First-principles data

- orthorhombic K2UO4 (potassium uranate) (Cmmm, orthorhombic): r2SCAN (remark: without LO-TO splitting) highest Γ-point phonon frequency 692 cm-1
- HfNb2C (Cmmm): MACE-MPA-0 (machine-learned potential) (remark: without LO-TO splitting) highest Γ-point phonon frequency 561 cm-1
- rhombohedral TiCr3Mg2S8 (R-3m, rhombohedral): r2SCAN (remark: without LO-TO splitting) highest Γ-point phonon frequency 383 cm-1
- Nb6C2ON3 (Cm), +2.4% biaxial strain in the (001) plane, other dimensions held: PBEsol (remark: without LO-TO splitting) highest Γ-point phonon frequency 675 cm-1